Computed values

Calculations on Am4CmN5 [I4/m, No. 87] with DFT (r2SCAN) yield a SOC-corrected formation energy of -1.446 eV atom⁻¹ and a D(EF) with spin-orbit interaction of 1.11 per eV per atom.